Simulation summary

Crystal	Symmetry	System	Method	Remark	Result
chalcopyrite MgGeP2(110) on top of tetragonal ZnSiAs2(110), lattice match 2	-	-	HSE06	this method missed its lab check	valence-band offset (MgGeP2 minus ZnSiAs2) -0.61 eV; conduction-band offset (MgGeP2 minus ZnSiAs2) -0.22 eV
V3PtN	#221	-	PBEsol	-	average volume per atom 11.8 A^3/atom
Cs2KSmCl6	Fm-3m	-	r²SCAN+rVV10	-	elastic constant C11 51.2 GPa; elastic constant C12 5.0 GPa; elastic constant C44 4.0 GPa
tetragonal ZnGeAs2(100) on top of tetragonal AlGaAs2(001) [zincblende (100)], lattice match 3	-	-	HSE06	not checked against measurements	valence-band offset (ZnGeAs2 minus AlGaAs2) 0.33 eV; conduction-band offset (ZnGeAs2 minus AlGaAs2) -0.39 eV
K2PaU2S6	#12	-	r²SCAN+rVV10	-	Pa–S nearest-neighbor distance 2.74 Å; U–S nearest-neighbor distance 2.80 Å; K–S nearest-neighbor distance 3.20 Å
Y3RhPt2InGe2	Amm2	-	r2SCAN	-	unscreened Drude plasma frequency ħω_p 3.68 eV; smallest eigenvalue of the unscreened plasma frequency tensor 2.33 eV; lowest plasmon energy 14.97 eV; opaque-surface solar absorptance α_sol 50 %; daylight transmission at 10 nm thickness 25 %; width of the photon-energy range with hyperbolic dispersion 0.00 eV
CsAgPo	P4/nmm	+1% biaxial strain in the (001) plane	HSE06	-	lowest ω_opt(Γ) (< 0 if imaginary) 23.57 cm^-1
Hf4ZnInC2	#187	neutral hafnium-on-zinc antisite defect (Hf_Zn), 32-atom supercell, elemental reference states	HSE06	doubtful: it includes the strain energy of another functional's geometry	formation energy E_f 0.65 eV